| Crystal | Symmetry | Functional | Unit cell volume [Å³] | Number of formula units Z |
|---|---|---|---|---|
| Ba₂TeSe | P4/mmm, No. 123 | PBE+D4 | 157.3 | 1 |